r2SCAN+rVV10 gives InTeI (P2<sub>1</sub>/c, No. 14) (at 300 kelvin) a lattice thermal conductivity of 0.67 W/(m K), an isotopically pure lattice thermal conductivity of 0.67 W/(m K), a lattice thermal conductivity in 100 nm grains of 0.57 W/(m K), a lattice thermal diffusivity of 0.64 mm²/s, an isochoric heat capacity of 1.04 MJ/(m³ K) and a heat capacity weighted anharmonic linewidth percent of frequency of 2.5.
DFT-r2SCAN predicts that trigonal RhPdBaO6 (P312, #149) (at 300 K) has a lattice thermal conductivity (a) of 6.8 W/(m K), a lattice thermal conductivity (b) of 6.8 W/(m K) and a lattice thermal conductivity (c) of 2.9 W/(m K).
DFT-r2SCAN gives α-LiAlSi<sub>2</sub>O<sub>6</sub> (at 300 kelvin) a lattice thermal conductivity of 4.7 W/(m K), an isotopically pure lattice thermal conductivity of 4.7 W/(m K), a lattice thermal conductivity in 100 nm grains of 3.8 W/(m K), a lattice thermal diffusivity of 1.8 mm²/s and an isochoric heat capacity of 2.70 MJ/(m³ K). In experiments on LiAlSi2O6 (C2/c), the thermal conductivity is 5.65 W/(m K) (spodumene, 298 K, natural).
r2SCAN+rVV10 predicts that Ba6Te3SeS2 (C2/m) (at 600 K) has a lattice thermal conductivity of 1.7 W/(m K), an isotopically pure lattice thermal conductivity of 1.7 W/(m K), a lattice thermal conductivity in 100 nm grains of 1.3 W/(m K), a lattice thermal diffusivity of 1.6 mm²/s, an isochoric heat capacity of 1.08 MJ/(m³ K) and a heat capacity weighted anharmonic linewidth percent of frequency of 4.2.
r2SCAN+rVV10 predicts that MgMnSe<sub>2</sub> (P-4m2, No. 115) (at 300 kelvin) has a lattice thermal conductivity of 13 W/(m K), an isotopically pure lattice thermal conductivity of 14 W/(m K), a lattice thermal conductivity in 100 nm grains of 6.0 W/(m K), a lattice thermal diffusivity of 8.8 mm²/s, an isochoric heat capacity of 1.52 MJ/(m³ K) and a heat capacity weighted anharmonic linewidth percent of frequency of 1.2.
r2SCAN+rVV10 gives TlGdTe<sub>2</sub> (R-3m, No. 166) (at 300 kelvin) a lattice thermal conductivity (a) of 1.4 W/(m K), a lattice thermal conductivity (b) of 1.4 W/(m K) and a lattice thermal conductivity (c) of 1.2 W/(m K). Experiment gives TlGdTe2 (R-3m) a thermal conductivity of 0.3 W/(m K) (α-NaFeO2 type, lattice part).
r2SCAN+rVV10 gives Sr4BiAsO (I4mm) (at 600 K) a lattice thermal conductivity (a) of 1.1 W/(m K), a lattice thermal conductivity (b) of 1.1 W/(m K) and a lattice thermal conductivity (c) of 0.80 W/(m K).
DFT-r2SCAN gives CuPtPS<sub>2</sub> (Cmc2<sub>1</sub>, No. 36) (at 300 kelvin) a lattice thermal conductivity (a) of 23 W/(m K), a lattice thermal conductivity (b) of 7.0 W/(m K) and a lattice thermal conductivity (c) of 16 W/(m K).